DFT-r2SCAN predicts that the Sc-In-Al compound Sc3InAl2 (P4/mmm, no. 123) has a net magnetization of 0.00 μB/atom.
DFT-r2SCAN predicts that the strontium manganese phosphide SrMn2P2 (I4/mmm, no. 139) has a net magnetization of 0.00 μB/atom.